Simulation summary

At the r²SCAN level, a-Mo44B40Ti10W6 (remark: a learned potential made the glass; this method failed its lab check) shows a total thermal conductivity (600 K) of 9.67 W/(m K).

According to r²SCAN, W80Si20 metallic glass (remark: a learned potential made the glass; this method failed its lab check) has a total thermal conductivity (600 K) of 9.68 W/(m K).